First-principles data

Sr2P2Se6 (space group P21/c, No. 14) was studied in DFT-r2SCAN, where its cell volume V equals 548.2 Å³ and its number of atoms in the cell equals 20.

Within AM05, Ti3C2Ge (space group P63/mmc) is found to have a unit cell volume of 144.0 Å³, a number of atoms in the cell of 12 and a volume per atom of 12.00 Å³.

PbCu2O2(OH)2 (space group Cc, No. 9) was studied in DFT-r2SCAN, where its volume of the unit cell equals 429.1 Å³ and its number of formula units Z equals 4.

NaCl-type LaS was studied in RPBE, where its volume of the unit cell equals 210.7 Å³ and its number of formula units Z equals 4.

B6NP5 (space group P3m1, No. 156) was studied in DFT-r2SCAN, where its conventional cell volume equals 129.1 Å³, its number of formula units Z equals 1 and its volume per atom equals 10.76 Å³.

Within r²SCAN+rVV10, Li3AlSe3 (space group P1, No. 1) is found to have a volume of the unit cell (Z = 8) of 1156 Å³ and a volume per atom of 20.65 Å³.

Within DFT-r2SCAN, TlAlNP (space group Pmc21, No. 26) is found to have a volume of the conventional unit cell of 145.5 Å³ and a number of atoms in the cell of 8.

Within DFT-r2SCAN, ScZrN2 (space group I41/amd, No. 141) is found to have a volume of the unit cell of 187.0 Å³ and a number of atoms in the cell of 16.

Within r²SCAN+SOC, Sc8AsP3Te4 (space group R-3m, No. 166) is found to have a unit-cell volume (hexagonal axes) of 1064 Å³ and a number of atoms in the cell of 48.

Within DFT-r2SCAN, Ta4Pt2C3 (space group P-3m1, No. 164) is found to have a volume of the unit cell of 117.8 Å³, a number of formula units Z of 1 and a volume per atom of 13.09 Å³.

Within DFT-r2SCAN, Sc3Ni6Si2 (space group Im-3m, No. 229) is found to have a unit cell volume of 597.1 Å³, a number of atoms in the cell of 44 and a volume per atom of 13.57 Å³.

Within DFT-PBE, BiSbO4 (space group Cmmm, No. 65) is found to have a unit cell volume of 177.0 Å³ and a number of atoms in the cell of 12.

Within r²SCAN+D3(BJ), Hf2Sn3S9Se (space group Cm, No. 8) is found to have a cell volume V of 693.6 Å³, a number of formula units Z of 2 and a volume per atom of 23.12 Å³.

Within r²SCANh, MgBeS2 (space group Pna21, No. 33) is found to have a volume of the unit cell (16 atoms) of 290.1 Å³.

B1 PbS was studied in rev-vdW-DF2, where its cell volume equals 217.9 Å³, its number of formula units Z equals 4 and its volume per atom equals 27.24 Å³.

Within r²SCAN+U, TaMoO4 (space group I41md, No. 109) is found to have a volume of the conventional unit cell (24 atoms) of 280.1 Å³.

Within DFT-r2SCAN, HfTaGe4 (space group C2/m, No. 12) is found to have a cell volume V of 204.1 Å³, a number of formula units Z of 2 and a volume per atom of 17.01 Å³.

Within MACE-MPA-0 (machine-learned potential), LaZrCo2 (space group P4/mmm, No. 123) is found to have a unit cell volume of 75.10 Å³ and a number of atoms in the cell of 4.

Within optPBE-vdW, C6H3F5O3Se (space group P-1, No. 2) is found to have a volume of the unit cell of 414.2 Å³ and a number of atoms in the cell of 36.

PbHfO3 (space group P4mm, No. 99) was studied in DFT-HSE06, where its volume of the unit cell (5 atoms) equals 71.60 Å³.

Within DFT-r2SCAN, Pd4CuAl (space group Cmmm, No. 65) is found to have a unit cell volume of 168.1 Å³ and a number of formula units Z of 2.

Within PBE+D3(BJ), In3Sb2As (space group P3m1, No. 156) is found to have a unit cell volume (Z = 1) of 198.9 Å³.

Within DFT-r2SCAN, PaBC (space group Cmcm) is found to have a cell volume V of 153.0 Å³ and a number of atoms in the cell of 12.

SnGe (space group I-4m2) was studied in DFT (LDA), where its unit cell volume equals 90.40 Å³, its number of atoms in the cell equals 4 and its volume per atom equals 22.60 Å³.

MgTiO2 (space group P63/mmc, No. 194) was studied in DFT-r2SCAN, where its conventional cell volume (Z = 2) equals 74.80 Å³.

Within r²SCAN+rVV10, CuZn2Ga (space group Pmm2, No. 25) is found to have a unit cell volume of 54.48 Å³ and a number of atoms in the cell of 4.

Within PET-OMat-S (machine-learned potential), GaAlPSb (space group Pmc21, No. 26) is found to have a unit-cell volume of 201.5 Å³, a number of formula units Z of 2 and a volume per atom of 25.19 Å³.

Within DFT-HSE06, SiSe2 (space group I-4, No. 82) is found to have a unit-cell volume (42 atoms) of 1929 Å³.

Ba6PtAg (space group Amm2) was studied in DFT-r2SCAN, where its cell volume V (16 atoms) equals 765.3 Å³ and its volume per atom equals 47.83 Å³.

Within DFT-r2SCAN, Rh2CuGa (space group Fm-3m, No. 225) is found to have a volume of the unit cell of 209.1 Å³ and a number of atoms in the cell of 16.

Within DFT (LDA), PdFe (space group Pm-3m, No. 221) (remark: not the ground state) is found to have a cell volume V of 26.03 Å³ and a number of formula units Z of 1.

Ga2S2Te (space group Immm, No. 71) was studied in SevenNet-l3i5 (machine-learned potential), where its unit cell volume (Z = 2) equals 237.9 Å³.